Ca2ScPd3 in P4/mmm
functional: DFT (r2SCAN)
ħω_p: 5.01 eV
rms band velocity at the Fermi level: 6.15 ×10⁵ m/s
bulk resistivity × electron mean free path: 13.5 ×10⁻¹⁶ Ω m²
plasma frequency along the direction where it is lowest: 4.96 eV
maximum plasma frequency: 5.03 eV
electrical resistivity times electron mean free path (ρ·λ) for transport along the best axis: 13.2 ×10⁻¹⁶ Ω m²

TiVAs in Pnma
functional: DFT (r2SCAN)
average Bader volume per Ti atom: 11.0 Å3
average Bader volume per V atom: 12.2 Å3
average Bader volume per As atom: 20.9 Å3

R-3m PtCoO2(0001)/R-3m Ba3V2O8(0001) interface
functional: r2SCAN+rVV10 with HSE06 band edges
remark: this method failed a lab check: a barrier's change between two metals on one substrate
Schottky barrier height for electrons: 0.39 eV
Schottky barrier height for holes: 4.96 eV

ordered Hg0.5Cd0.5S in #160
functional: r2SCAN+rVV10
mean atomic volume: 25.3 Å^3/atom

PtFeZr2Sb2 in #122, T = 300 K
functional: DFT (r2SCAN)
cubic-to-harmonic force ratio in percent at classical thermal displacements: 12
100 × τ_4ph⁻¹/τ_total⁻¹ for heat-carrying modes: 3
tunnelling contribution as a percentage of thermal conductivity: 2

Ru4SrGe6 in #121
functional: DFT (r2SCAN)
real part of the relative permittivity at 633 nm: 12
absorptive part ε2 of the complex permittivity for 633 nm light: 12

Hg2K3 in #71
functional: DFT (r2SCAN)
bare conduction-electron plasma energy Ep: 3.21 eV
minimum unscreened plasma energy over polarizations: 2.28 eV
lowest plasmon energy: 2.95 eV
optical transparency window width ΔE above the plasmon: 0.43 eV
plasmonic quality factor −ε1/ε2 at 633 nm: 2.8
opaque-surface solar absorptance α_sol: 36 %

CrCaAs2O7 in #14
functional: r2SCAN+U
E_form: -2.01 eV per atom

Ag2MgGeS4 in Pmn21
functional: DFT (r2SCAN)
remark: signs depend on the cell's orientation
lattice-mediated part of the Pockels coefficient r33: -0.90 pm/V
lattice-mediated part of the Pockels coefficient r23: 0.97 pm/V
lattice-mediated part of the Pockels coefficient r42: 0.48 pm/V
lattice-mediated part of the Pockels coefficient r51: 0.95 pm/V
lattice-mediated part of the Pockels coefficient r13: 0.16 pm/V

defect chalcopyrite mercury gallium selenide in #82, uniaxial strain ∥ [001]: +2%
functional: DFT-PBEsol
orientationally averaged effective hole mass (harmonic average): 0.212 m₀
total energy per atom referenced to zero strain: 0.933 meV/atom
uniaxial stress (tension positive): 0.632 GPa

CdPbTl4O8 in #160
functional: DFT (r2SCAN)
interband absorption edge: 0.34 eV
opaque-surface solar absorptance α_sol: 73 %
T_lum (film thickness 10 nm): 93 %
spectral width of the hyperbolic regime: 0.00 eV
interband ε2 averaged over 800–2500 nm: 15

(0 0 1)-oriented AgBi3O10P2 surface in #1, terminated by Ag over O, from the bulk band edges
functional: hybrid DFT (HSE06)
CBM depth below vacuum: 2.43 eV

R32 Ni3S2(01-12) on I4/mmm Ba3In2O6(001), fit 2
functional: r2SCAN+rVV10 with HSE06 band edges
remark: this method failed a lab check: a barrier's change between two metals on one substrate
Schottky barrier height for electrons: -0.133 eV
Schottky barrier height for holes: 2.25 eV

GaNaRb2I4 in #10
functional: r2SCAN+rVV10 shifted to the HSE06 gap
photon energy hν at the 1 per micron onset of direct absorption: 3.90 eV
calculated absorption onset relative to the band gap: 0.15 eV
photon energy hν at the 10 per micron onset of direct absorption: 4.24 eV
optical absorption coefficient for vertical transitions at a wavelength of 589 nm: 0.00 per μm
theoretical maximum power conversion efficiency of a 0.5 μm thick solar cell from direct absorption: 0.1 %

Ca5As3F in #140
functional: DFT (r2SCAN)
remark: has imaginary modes
maximum imaginary frequency in the phonon spectrum (given as negative): -18 cm-1
largest phonon frequency in the Brillouin zone: 370 cm-1
highest long-wavelength LO phonon frequency ωLO: 365 cm-1

SrRhPdBi2 in P21/m
functional: r2SCAN+rVV10
occupation n_6p per Bi atom: 3.5
normalized first moment of the occupied Bi 6p projected density of states about EF: -3.29 eV